## orthorhombic Ca1 La2 Pd1 (Pnma, orthorhombic)
DFT (PBEsol) results
conventional cell volume: 485.4 Å³
number of atoms in the cell: 16
volume per atom: 30.33 Å³

## Sm3Rh8Sn4 (Fm-3m)
r2SCAN meta-GGA results
conventional cell volume: 2234 Å³
number of formula units Z: 8

## monoclinic Cs2 Se2 Si1 Te1 (C2/m, monoclinic)
r2SCAN meta-GGA results
conventional cell volume (24 atoms): 966.0 Å³
volume per atom: 40.25 Å³

## orthorhombic Au3 Bi5 Na2 (Ibam, orthorhombic)
r2SCAN+rVV10 results
conventional cell volume: 1145 Å³
number of atoms in the cell: 40
volume per atom: 28.63 Å³